Calculated properties

Compound  Symmetry  Method  Conventional cell volume [Å³]  Number of formula units Z  Volume per atom [Å³]
Sr-La-Au-Ga compound SrLaAuGa  F-43m  DFT-LDA  407.7  4  25.48